DFT results

Task: estimate the SevenNet-0 (machine-learned potential) result for Ce3ZnN in P4/mmm (remark: doubtful: it relaxed to a cell whose proportions differ from the given one's by over 8%).
Answer: cell volume V (Z = 1) 104.2 Å³ and volume per atom 20.84 Å³

Task: estimate the r²SCAN+rVV10 result for Na4MgW3O12 in Cc.
Answer: cell volume V 1104 Å³ and number of formula units Z 4

Task: estimate the r²SCAN result for Mg5Nb5O17 in Pnnm.
Answer: cell volume V (Z = 2) 656.1 Å³

Q: What does GGA-PBEsol give for NbWC2 in P4/mmm?
A: The cell volume V (Z = 1) is 42.33 Å³.

Task: estimate the GGA-PBEsol result for BaCa3Se4 in P63/mmc.
Answer: cell volume V 438.2 Å³ and number of formula units Z 2

Task: estimate the HISS result for BaBO3 in P1.
Answer: cell volume V 157.2 Å³ and number of formula units Z 2

Q: What does GGA-PBEsol give for TaCoSi in F-43m?
A: The cell volume V (Z = 4) is 174.0 Å³.

Q: What does rigid-ion Morse (force field) give for Sr3GeO5 in P-43m?
A: The cell volume V (Z = 1) is 156.3 Å³ and the volume per atom is 17.37 Å³.

Q: What does LDA+U give for strontium hexafluorotitanate (SrTiF6) in R-3m?
A: The cell volume V (hexagonal axes) is 293.4 Å³, the number of formula units Z is 3 and the volume per atom is 12.22 Å³.

Task: estimate the r²SCAN+U result for Cu16Cd7PdO32 in I-4.
Answer: cell volume V (112 atoms) 1186 Å³

Q: What does r²SCAN give for Zr4Co7Cu in R-3m?
A: The cell volume V (hexagonal axes, 36 atoms) is 509.0 Å³.

Task: estimate the r²SCAN result for Zr4AgGa in I422.
Answer: cell volume V 249.5 Å³, number of formula units Z 2 and volume per atom 20.79 Å³

Q: What does r²SCAN give for cesium magnesium iodide (CsMgI3) in Pm-3m?
A: The cell volume V (5 atoms) is 202.4 Å³.

Task: estimate the r²SCAN result for La3Au2As4 in C2/m.
Answer: cell volume V 451.5 Å³ and number of atoms in the cell 18

Q: What does PET-OMat-S (machine-learned potential) give for magnesium nitride chloride (Mg2NCl) in R-3m?
A: The cell volume V (hexagonal axes) is 171.9 Å³ and the number of formula units Z is 3.

Task: estimate the r²SCAN result for Y2MgInC in P4/mmm.
Answer: cell volume V (5 atoms) 108.5 Å³ and volume per atom 21.70 Å³

Q: What does rev-vdW-DF2 give for VMoSe4 in P-6m2?
A: The cell volume V (Z = 1) is 121.6 Å³ and the volume per atom is 20.27 Å³.

Task: estimate the r²SCAN+rVV10 result for Ba5As2O2 in Ima2.
Answer: cell volume V 1143 Å³ and number of atoms in the cell 36

Task: estimate the r²SCAN result for Ce2ZrO6 in P-3m1.
Answer: cell volume V 113.2 Å³ and number of formula units Z 1

Task: estimate the BLYP result for manganese diboride (MnB2) in P6/mmm (remark: not the ground state).
Answer: cell volume V 23.55 Å³ and number of atoms in the cell 3

Task: estimate the r²SCAN result for Sc5Cu4Au in P4/mmm.
Answer: cell volume V 174.4 Å³, number of atoms in the cell 10 and volume per atom 17.44 Å³

Q: What does r²SCAN give for Ca5Ir3O12 in P-62m?
A: The cell volume V (20 atoms) is 244.8 Å³ and the volume per atom is 12.24 Å³.

Q: What does GGA-PBEsol give for Pt5AlGa in P4/mmm?
A: The cell volume V is 107.8 Å³ and the number of atoms in the cell is 7.

Q: What does r²SCAN+rVV10 give for TiTeS in P3m1?
A: The cell volume V is 143.6 Å³ and the number of atoms in the cell is 6.

Q: What does r²SCAN give for RaHg in Cmcm?
A: The cell volume V is 330.4 Å³ and the number of formula units Z is 4.

Q: What does GFN1-xTB (tight binding) give for SiGe5 in P3m1?
A: The cell volume V is 143.6 Å³ and the number of atoms in the cell is 6.

Q: What does r²SCAN give for potassium bromate (KBrO3) in R3m?
A: The cell volume V (hexagonal axes, 15 atoms) is 282.8 Å³.

Task: estimate the HSE result for chalcopyrite silver aluminium sulfide.
Answer: cell volume V (16 atoms) 341.7 Å³

Task: estimate the r²SCAN result for La2Cr2C3 in C2/m.
Answer: cell volume V 213.1 Å³ and number of atoms in the cell 14

Q: What does HSE give for YZn2SbO6 in R3?
A: The cell volume V (hexagonal axes) is 357.3 Å³ and the number of formula units Z is 3.

Task: estimate the r²SCAN result for LuMg2 in P4/nmm.
Answer: cell volume V 148.5 Å³, number of formula units Z 2 and volume per atom 24.75 Å³

Q: What does r²SCAN+rVV10 give for C21H24O11 in P1?
A: The cell volume V is 528.1 Å³ and the number of atoms in the cell is 56.